First-principles data

r²SCAN+rVV10 with HSE06 band edges predicts that R-3m B(01-12) on I41/a HfGeO4(001) has a hole barrier from B into HfGeO4 of 4.57 eV and an electron barrier from HfGeO4 into B of 0.38 eV.
r²SCAN+rVV10 with HSE06 band edges predicts that a CdGeAs2(101)/FeAs2(010) stack has a hole barrier from CdGeAs2 into FeAs2 of 0.64 eV and an electron barrier from FeAs2 into CdGeAs2 of -0.23 eV.
r²SCAN+rVV10 with HSE06 band edges predicts that a Cu3VSe4(110)/LaTaO4(100) stack has a hole barrier from Cu3VSe4 into LaTaO4 of 2.48 eV and an electron barrier from LaTaO4 into Cu3VSe4 of -0.82 eV.
r²SCAN+rVV10 with HSE06 band edges gives a SiC(110) (F-43m)/CaPdF6(12-32) stack a hole barrier from SiC into CaPdF6 of 2.41 eV and an electron barrier from CaPdF6 into SiC of 0.20 eV.
r²SCAN+rVV10 with HSE06 band edges gives a Sc2O3(110)/cubic CsPbBr3(110) stack a hole barrier from Sc2O3 into CsPbBr3 of -2.32 eV and an electron barrier from CsPbBr3 into Sc2O3 of 2.34 eV.
r²SCAN+rVV10 with HSE06 band edges predicts that a La3TaO7(001)/LuNiSb(110) stack has a hole barrier from La3TaO7 into LuNiSb of -3.56 eV and an electron barrier from LuNiSb into La3TaO7 of 1.02 eV.
r²SCAN+rVV10 with HSE06 band edges predicts that a GaP(110)/PdS(110) stack has a hole barrier from GaP into PdS of 0.460 eV and an electron barrier from PdS into GaP of 1.79 eV.
r²SCAN+rVV10 with HSE06 band edges gives an YN(100)/Ba3MgNb2O9(11-20) stack a hole barrier from YN into Ba3MgNb2O9 of 3.23 eV and an electron barrier from Ba3MgNb2O9 into YN of 0.04 eV.
r²SCAN+rVV10 with HSE06 band edges predicts that a CuRhO2(01-12)/FeAs2(101) stack has a hole barrier from CuRhO2 into FeAs2 of -0.46 eV and an electron barrier from FeAs2 into CuRhO2 of 0.51 eV.
HSE06 gives a SiGe(110)/Si3Ge(112) [diamond structure (110)] stack (remark: not checked against measurements) a hole barrier from SiGe into Si3Ge of 0.20 eV and an electron barrier from Si3Ge into SiGe of 0.38 eV.